Simulation summary

Within r²SCAN, quasi-harmonic to first order, at constant pressure, with the electrons' part, if any, RhTaO4 (I41md) is found to have a C_P (r²SCAN, T = 300 K) of 110.4 J/(mol K).

rhombohedral Zr3NbC4 (R-3m) was studied in r²SCAN, quasi-harmonic to first order, at constant pressure, with the electrons' part, if any, where its C_P (r²SCAN, T = 300 K) equals 153.6 J/(mol K).

Within r²SCAN, quasi-harmonic to first order, at constant pressure, with the electrons' part, if any, chalcopyrite copper aluminum sulfide (CuAlS2) (I-42d) is found to have a C_P (r²SCAN, T = 300 K) of 87.2 J/(mol K).

β-molybdenum monoboride (MoB) (Cmcm) was studied in r²SCAN, quasi-harmonic to first order, at constant pressure, with the electrons' part, if any, where its C_P (r²SCAN, T = 300 K) equals 37.8 J/(mol K). As measured, MoB (phase not stated) has a heat capacity of 39.42 J/(mol K) (298.16 K).

orthorhombic Nb3VNi2 (Fmm2) was studied in r²SCAN, quasi-harmonic to first order, at constant pressure, with the electrons' part, if any, where its C_P (r²SCAN, T = 300 K) equals 145.8 J/(mol K).

Within r²SCAN, quasi-harmonic to first order, at constant pressure, with the electrons' part, if any, BN (F-43m) is found to have a C_P (r²SCAN, T = 300 K) of 16.2 J/(mol K). Experimentally, BN (F-43m) has a heat capacity of 14.9 J/(mol K) (zincblende, 300 K).

monoclinic CsCuTeS7 (P2_1) was studied in r²SCAN+rVV10, quasi-harmonic to first order, at constant pressure, with the electrons' part, if any, where its C_P (r²SCAN, T = 300 K) equals 235 J/(mol K).

AgAlTe2 (I-42d) was studied in r²SCAN+rVV10, quasi-harmonic to first order, at constant pressure, with the electrons' part, if any, where its C_P (r²SCAN, T = 300 K) equals 94.8 J/(mol K).

hexagonal Ti4SiN3 (P6_3/mmc) was studied in r²SCAN, quasi-harmonic to first order, at constant pressure, with the electrons' part, if any, where its C_P (r²SCAN, T = 300 K) equals 157.6 J/(mol K).

sulvanite-type Cu3NbTe4 was studied in r²SCAN+rVV10, quasi-harmonic to first order, at constant pressure, with the electrons' part, if any, where its C_P (r²SCAN, T = 300 K) equals 192.8 J/(mol K).

rhombohedral Pd4Al3Ge (R3) was studied in r²SCAN, quasi-harmonic to first order, at constant pressure, with the electrons' part, if any, where its C_P (r²SCAN, T = 300 K) equals 190.4 J/(mol K).

Nb3AlC2 (P63/mmc) was studied in r²SCAN, quasi-harmonic to first order, at constant pressure, with the electrons' part, if any, where its C_P (r²SCAN, T = 300 K) equals 118.8 J/(mol K).

Within r²SCAN, quasi-harmonic to first order, at constant pressure, with the electrons' part, if any, Sc7HfIr16Al8 (Fm-3m) is found to have a C_P (r²SCAN, T = 300 K) of 742 J/(mol K).

orthorhombic CsCuTe4 (P2_12_12_1) was studied in r²SCAN+rVV10, quasi-harmonic to first order, at constant pressure, with the electrons' part, if any, where its C_P (r²SCAN, T = 300 K) equals 150.0 J/(mol K).

ScTi4N5 (Immm) was studied in r²SCAN, quasi-harmonic to first order, at constant pressure, with the electrons' part, if any, where its C_P (r²SCAN, T = 300 K) equals 190 J/(mol K).

Within r²SCAN, quasi-harmonic to first order, at constant pressure, with the electrons' part, if any, rhombohedral GdNi3 (R-3m) is found to have a C_P (r²SCAN, T = 300 K) of 98.0 J/(mol K).